Calculated properties

Calculations on MnSnRuO6 (P42nm) with r²SCAN+U yield an electron DOS effective mass of 3.3 m_e, a Nc at 300 K of 1.5e+20 cm⁻³, a separation between the lowest conduction band and the next one of the same spin of 0.18 eV, an energy of the opposite-spin conduction band minimum above the CBM of 1.13 eV, a mh of 1.4 m_e and a mdh* of 3.1 m_e.
With r2SCAN, we obtain for rhombohedral Cu₃ScSe₃ (copper scandium selenide) (R3̄) an electron DOS effective mass of 3.7 m_e, a Nc at 300 K of 1.8e+20 cm⁻³, a spacing of the two lowest CBs of 0.06 eV, a mh of 0.52 m_e, a mdh* of 1.1 m_e and an effective density of states for holes at T = 300 K of 2.7e+19 cm⁻³.
Calculations on rhombohedral NaTlIBr (R3m) with r²SCAN+rVV10 yield an electron DOS effective mass of 1.5 m_e, a Nc at 300 K of 4.7e+19 cm⁻³, a spacing of the two lowest CBs of 1.62 eV, a mh of 0.98 m_e, a mdh* of 1.6 m_e and an effective density of states for holes at T = 300 K of 4.9e+19 cm⁻³.
Calculations on rhombohedral HoBe₃As₃ (holmium beryllium arsenide) (R3̄) with r2SCAN yield an electron DOS effective mass of 1.7 m_e, a Nc at 300 K of 5.5e+19 cm⁻³, a spacing of the two lowest CBs of 0.45 eV, a mh of 0.28 m_e, a mdh* of 0.50 m_e and an effective density of states for holes at T = 300 K of 8.9e+18 cm⁻³.
With r2SCAN, we obtain for hexagonal YTa₇O₁₉ (yttrium tantalum oxide) (P6̄c2) an electron DOS effective mass of 8.4 m_e, a Nc at 300 K of 6.1e+20 cm⁻³, a spacing of the two lowest CBs of 0.00 eV, a mh of 8.6 m_e, a mdh* of 11 m_e and an effective density of states for holes at T = 300 K of 9.3e+20 cm⁻³.
Calculations on triclinic S₂BrCl (P1) with r²SCAN+rVV10 yield an electron DOS effective mass of 3.7 m_e, a Nc at 300 K of 1.8e+20 cm⁻³, a spacing of the two lowest CBs of 0.23 eV, a mh of 3.1 m_e, a mdh* of 5.3 m_e and an effective density of states for holes at T = 300 K of 3.1e+20 cm⁻³.
With r2SCAN, we obtain for orthorhombic CdSiAsP (I2₁2₁2₁) an electron DOS effective mass of 0.35 m_e, a Nc at 300 K of 5.1e+18 cm⁻³, a spacing of the two lowest CBs of 0.31 eV, a mh of 0.40 m_e, a mdh* of 0.40 m_e and an effective density of states for holes at T = 300 K of 6.4e+18 cm⁻³.
Calculations on K2LiVO4 (Cmc21) with r2SCAN yield an electron DOS effective mass of 13 m_e, a Nc at 300 K of 1.2e+21 cm⁻³, a spacing of the two lowest CBs of 0.02 eV, a mh of 4.0 m_e, a mdh* of 4.6 m_e and an effective density of states for holes at T = 300 K of 2.5e+20 cm⁻³.
With r²SCAN+U, we obtain for K2CuCoCl6 (P-1) an electron DOS effective mass of 5.0 m_e, a Nc at 300 K of 2.8e+20 cm⁻³, a separation between the lowest conduction band and the next one of the same spin of 1.76 eV, a mh of 2.8 m_e, a mdh* of 5.4 m_e and an effective density of states for holes at T = 300 K of 3.1e+20 cm⁻³.
Calculations on orthorhombic MnVO₃ (manganese vanadium oxide) (Cmcm) with r²SCAN+U yield an electron DOS effective mass of 2.7 m_e, a Nc at 300 K of 1.1e+20 cm⁻³, a separation between the lowest conduction band and the next one of the same spin of 0.00 eV, an energy of the opposite-spin conduction band minimum above the CBM of 0.64 eV, a mh of 5.5 m_e and a mdh* of 9.9 m_e.
With r2SCAN, we obtain for triclinic K₂Mo₂O₇ (potassium molybdenum oxide) (P1̄) an electron DOS effective mass of 9.6 m_e, a Nc at 300 K of 7.4e+20 cm⁻³, a spacing of the two lowest CBs of 0.04 eV, a mh of 14 m_e, a mdh* of 13 m_e and an effective density of states for holes at T = 300 K of 1.2e+21 cm⁻³.
With r2SCAN, we obtain for Cd2Ru2O7 (Fd-3m) an electron DOS effective mass of 3.0 m_e, a Nc at 300 K of 1.3e+20 cm⁻³, a separation between the lowest conduction band and the next one of the same spin of 0.00 eV, a mh of 3.1 m_e, a mdh* of 3.5 m_e and an effective density of states for holes at T = 300 K of 1.6e+20 cm⁻³.
With r2SCAN, we obtain for Na4PtSc3O8 (C2/m) an electron DOS effective mass of 5.6 m_e, a Nc at 300 K of 3.3e+20 cm⁻³, a separation between the lowest conduction band and the next one of the same spin of 0.60 eV, a mh of 8.9 m_e, a mdh* of 9.8 m_e and an effective density of states for holes at T = 300 K of 7.7e+20 cm⁻³.
With r2SCAN, we obtain for monoclinic Li₂Ca₃NpO₆ (lithium calcium neptunium oxide) (C2/m) an electron DOS effective mass of 25 m_e, a Nc at 300 K of 3.1e+21 cm⁻³, a separation between the lowest conduction band and the next one of the same spin of 0.10 eV, a mdh* of 23 m_e, an effective density of states for holes at T = 300 K of 2.7e+21 cm⁻³ and an energy separation to the next valence band of the same spin of 0.00 eV.
Calculations on monoclinic Tl₂Fe(CO₃)₂ (C2/m) with r²SCAN+U+rVV10 yield an electron DOS effective mass of 3.5 m_e, a Nc at 300 K of 1.6e+20 cm⁻³, a separation between the lowest conduction band and the next one of the same spin of 0.16 eV, a mh of 4.7 m_e, a mdh* of 4.3 m_e and an effective density of states for holes at T = 300 K of 2.3e+20 cm⁻³.
Calculations on monoclinic C₈H₁₄Cu₂N₆O₅ (C2/c) with r²SCAN+rVV10 yield an electron DOS effective mass of 18 m_e, a Nc at 300 K of 2e+21 cm⁻³, a separation between the lowest conduction band and the next one of the same spin of 0.00 eV, a mh of 32 m_e, a mdh* of 14 m_e and an effective density of states for holes at T = 300 K of 1.4e+21 cm⁻³.
With r2SCAN, we obtain for monoclinic Na₂CdSnO₄ (sodium cadmium tin oxide) (P2/m) an electron DOS effective mass of 0.31 m_e, a Nc at 300 K of 4.4e+18 cm⁻³, a spacing of the two lowest CBs of 3.61 eV, a mh of 2.9 m_e, a mdh* of 7.5 m_e and an effective density of states for holes at T = 300 K of 5.2e+20 cm⁻³.
With r2SCAN, we obtain for trigonal Ba₂Mg₁₂Ge₇ (barium magnesium germanide) (P3̄) an electron DOS effective mass of 1.7 m_e, a Nc at 300 K of 5.3e+19 cm⁻³, a spacing of the two lowest CBs of 0.21 eV, a mh of 0.45 m_e, a mdh* of 0.56 m_e and an effective density of states for holes at T = 300 K of 1.1e+19 cm⁻³.
Calculations on trigonal Y₃Ga₅SnO₁₄ (yttrium gallium tin oxide) (P321) with r2SCAN yield an electron DOS effective mass of 0.39 m_e, a Nc at 300 K of 6.1e+18 cm⁻³, a spacing of the two lowest CBs of 1.99 eV, a mh of 6.9 m_e, a mdh* of 12 m_e and an effective density of states for holes at T = 300 K of 1e+21 cm⁻³.
With r2SCAN, we obtain for orthorhombic LiBa₅GaN₃F₅ (Pnma) an electron DOS effective mass of 3.8 m_e, a Nc at 300 K of 1.9e+20 cm⁻³, a spacing of the two lowest CBs of 0.00 eV, a mh of 1.9 m_e, a mdh* of 2.9 m_e and an effective density of states for holes at T = 300 K of 1.2e+20 cm⁻³.
Calculations on SrRhRuO6 (P312) with r2SCAN yield an electron DOS effective mass of 2.7 m_e, a Nc at 300 K of 1.1e+20 cm⁻³, a separation between the lowest conduction band and the next one of the same spin of 0.00 eV, a mh of 1.3 m_e, a mdh* of 2.4 m_e and an effective density of states for holes at T = 300 K of 9.5e+19 cm⁻³.
Calculations on rhombohedral RaHgO₂ (radium mercury oxide) (R3̄m) with r²SCAN+rVV10 yield an electron DOS effective mass of 0.53 m_e, a Nc at 300 K of 9.8e+18 cm⁻³, a spacing of the two lowest CBs of 3.84 eV, a mh of 1.6 m_e, a mdh* of 4.4 m_e and an effective density of states for holes at T = 300 K of 2.3e+20 cm⁻³.
Calculations on rhombohedral Cs₃Rb₄NaCl₈ (cesium rubidium sodium chloride) (R3̄m) with r²SCAN+rVV10 yield an electron DOS effective mass of 0.44 m_e, a Nc at 300 K of 7.3e+18 cm⁻³, a spacing of the two lowest CBs of 0.68 eV, a mh of 5.7 m_e, a mdh* of 16 m_e and an effective density of states for holes at T = 300 K of 1.6e+21 cm⁻³.
Calculations on monoclinic BeInCl₃ (beryllium indium chloride) (C2/m) with r²SCAN+rVV10 yield an electron DOS effective mass of 0.58 m_e, a Nc at 300 K of 1.1e+19 cm⁻³, a spacing of the two lowest CBs of 0.58 eV, a mh of 1.3 m_e, a mdh* of 2.2 m_e and an effective density of states for holes at T = 300 K of 8e+19 cm⁻³.
Calculations on monoclinic RbNaTlF₃ (rubidium sodium thallium fluoride) (P2₁/m) with r2SCAN yield an electron DOS effective mass of 3.1 m_e, a Nc at 300 K of 1.4e+20 cm⁻³, a spacing of the two lowest CBs of 0.00 eV, a mh of 2.2 m_e, a mdh* of 8.3 m_e and an effective density of states for holes at T = 300 K of 6e+20 cm⁻³.
Calculations on rhombohedral Li₂YPuO₆ (lithium yttrium plutonium oxide) (R3̄) with r2SCAN yield an electron DOS effective mass of 15 m_e, a Nc at 300 K of 1.5e+21 cm⁻³, a separation between the lowest conduction band and the next one of the same spin of 0.00 eV, a mh of 5.7 m_e, a mdh* of 15 m_e and an effective density of states for holes at T = 300 K of 1.5e+21 cm⁻³.
Calculations on Cm2Sn2O7 (Fd-3m) with r2SCAN yield an electron DOS effective mass of 0.31 m_e, a Nc at 300 K of 4.3e+18 cm⁻³, a separation between the lowest conduction band and the next one of the same spin of 1.45 eV, a mh of 2.7 m_e, a mdh* of 4.6 m_e and an effective density of states for holes at T = 300 K of 2.5e+20 cm⁻³.
Calculations on trigonal AcCrPuO₆ (actinium chromium plutonium oxide) (P3̄1c) with r2SCAN yield an electron DOS effective mass of 24 m_e, a Nc at 300 K of 2.9e+21 cm⁻³, a separation between the lowest conduction band and the next one of the same spin of 0.00 eV, an energy of the opposite-spin conduction band minimum above the CBM of 0.85 eV, a mh of 6.7 m_e and a mdh* of 5.6 m_e.
Calculations on monoclinic Cs₂Si₂Se₅ (C2/c) with r²SCAN+rVV10 yield an electron DOS effective mass of 0.74 m_e, a Nc at 300 K of 1.6e+19 cm⁻³, a spacing of the two lowest CBs of 0.00 eV, a mh of 5.3 m_e, a mdh* of 6.2 m_e and an effective density of states for holes at T = 300 K of 3.9e+20 cm⁻³.
Calculations on monoclinic Rb₃HfS₃ (rubidium hafnium sulfide) (C2/m) with r²SCAN+rVV10 yield an electron DOS effective mass of 1.2 m_e, a Nc at 300 K of 3.3e+19 cm⁻³, a spacing of the two lowest CBs of 0.22 eV, a mh of 1.1 m_e, a mdh* of 2.9 m_e and an effective density of states for holes at T = 300 K of 1.2e+20 cm⁻³.
With r2SCAN, we obtain for monoclinic ScVO₄ (scandium vanadium oxide) (P2₁/c) an electron DOS effective mass of 2.0 m_e, a Nc at 300 K of 7.2e+19 cm⁻³, a spacing of the two lowest CBs of 0.29 eV, a mh of 2.3 m_e, a mdh* of 4.6 m_e and an effective density of states for holes at T = 300 K of 2.5e+20 cm⁻³.
Calculations on orthorhombic NaAuUS₃ (sodium gold uranium sulfide) (Cmcm) with r2SCAN yield an electron DOS effective mass of 4.1 m_e, a Nc at 300 K of 2.1e+20 cm⁻³, a separation between the lowest conduction band and the next one of the same spin of 0.05 eV, a mh of 25 m_e, a mdh* of 14 m_e and an effective density of states for holes at T = 300 K of 1.3e+21 cm⁻³.